First-principles data

| compound | symmetry | functional | remark | result |
|---|---|---|---|---|
| Mn3Ni7 | C2/m | MEAM (force field) | not the ground state | cell volume (Z = 2) 227.5 Å³ |
| RbCuCl3 | C2/c | r2SCAN+rVV10 | - | cell volume V (40 atoms) 988.4 Å³; volume per atom 24.71 Å³ |
| LiMnP | P4/nmm, tetragonal | r²SCAN | - | unit cell volume (Z = 2) 98.16 Å³; volume per atom 16.36 Å³ |
| Ru3Pt2 | P-3m1 | MACE-MPA-0 (machine-learned potential) | - | conventional cell volume (5 atoms) 83.60 Å³ |
| CaAgAl6 | P4/mmm | GGA-PBEsol | - | unit cell volume (Z = 1) 157.3 Å³; volume per atom 19.67 Å³ |
| Bi2Ca6Si | P2_1/c, monoclinic | r²SCAN | - | unit cell volume (18 atoms) 630.4 Å³ |
| U2Zr | P6/mmm, hexagonal | HSE | - | unit cell volume (Z = 1) 61.21 Å³ |
| B2LaO10ScSi2 | Pc, monoclinic | r²SCAN | - | cell volume V 339.5 Å³; number of atoms in the cell 32; volume per atom 10.61 Å³ |
| Br2CsK | Fm-3m, cubic | r²SCAN | - | cell volume 584.9 Å³; number of atoms in the cell 16 |
| LaAg3Zn2 | P6/mmm | HSE | - | unit cell volume (6 atoms) 123.0 Å³ |
| Ag3Cu3Sn2 | Pm | PET-OMAD-S (machine-learned potential) | - | unit cell volume 128.6 Å³; number of atoms in the cell 8 |
| Hf3N4Ti | Pm-3m, cubic | PET-OMAD-S (machine-learned potential) | - | cell volume 87.22 Å³; number of formula units Z 1; volume per atom 10.90 Å³ |
| InAsTe3 | P21/c | r2SCAN+rVV10 | - | cell volume V 689.8 Å³; number of formula units Z 4; volume per atom 34.49 Å³ |
| BrIn | Cmcm, orthorhombic | HSE | - | conventional cell volume (Z = 4) 270.0 Å³ |
| Lu4In2O9 | C2/c | HSE | - | unit cell volume 1655 Å³; number of formula units Z 8; volume per atom 13.79 Å³ |
| Cs2TiBr2F4 | I4/mmm | r2SCAN+rVV10 | - | volume of the conventional unit cell 434.7 Å³; number of formula units Z 2 |
| BRbS2 | R-3c, rhombohedral | r²SCAN | - | cell volume (hexagonal axes) 1984 Å³; number of atoms in the cell 72 |
| Ba3Mn2HfO9 | P63/mmc | r2SCAN+U | - | unit-cell volume (30 atoms) 398.4 Å³ |
| Ba2FeO6Pb | Fm-3m, cubic | CHGNet 0.3.0 (machine-learned potential) | not the ground state | conventional cell volume 588.1 Å³; number of formula units Z 4; volume per atom 14.70 Å³ |
| PbSrPt2O6 | P-6m2 | GGA-PBEsol | - | volume of the unit cell (Z = 1) 140.0 Å³; volume per atom 14.00 Å³ |
| Al2Br4ClI | P1, triclinic | rVV10 | doubtful: it relaxed to a cell whose proportions differ from the given one's by over 8% | unit cell volume 227.7 Å³; number of formula units Z 1 |
| BCuO2 | P2_1/c, monoclinic | GGA-PBEsol | - | volume of the unit cell (Z = 4) 177.3 Å³; volume per atom 11.08 Å³ |
| GeNi2Sr | P6_3/mmc, hexagonal | r²SCAN | - | cell volume (8 atoms) 152.2 Å³; volume per atom 19.03 Å³ |
| Se2TaTe2Zr | Cm, monoclinic | PBE+D3(BJ) | - | volume of the unit cell 589.8 Å³; number of formula units Z 4; volume per atom 24.58 Å³ |
| GdRu2Si | Cmcm, orthorhombic | r²SCAN | - | cell volume (Z = 4) 287.7 Å³ |
| AgCuY | I4mm, tetragonal | optB88-vdW | - | volume of the conventional unit cell (6 atoms) 116.7 Å³ |
| IrRuScZr | F-43m, cubic | r2SCAN+SOC | - | unit-cell volume 271.7 Å³; number of formula units Z 4; volume per atom 16.98 Å³ |
| MgRhSc | P-62m, hexagonal | optB86b-vdW | - | unit-cell volume (Z = 3) 163.3 Å³ |
| CuGeO2 | P4/nmm, tetragonal | LDA | - | cell volume 100.1 Å³; number of atoms in the cell 8 |
| AlMn2 | I4/mmm, tetragonal | GGA-PBEsol | - | unit-cell volume 67.72 Å³; number of atoms in the cell 6; volume per atom 11.29 Å³ |
| Al4As4In3P3 | R3m, rhombohedral | PBE+D3(BJ) | - | unit-cell volume (hexagonal axes) 1018 Å³; number of atoms in the cell 42; volume per atom 24.23 Å³ |
| BaCa2OP2Sr | I4mm, tetragonal | TM | - | conventional cell volume (Z = 2) 342.0 Å³ |